DFT results

At the r²SCAN level, a neutral Co vacancy in Co2ZrAl intermetallic (space group Fm-3m, no. 225) (cobalt chemical potential at its upper limit) shows a defect formation energy of 0.90 eV.

According to r²SCAN, a neutral In vacancy (site 3 of 4) in ScIn4GaN6 (space group Cm) (36-atom cell, from the pure elements) (remark: doubtful: the cell's symmetry or starting geometry may have kept it from a lower structure) has a defect formation energy of 6.45 eV.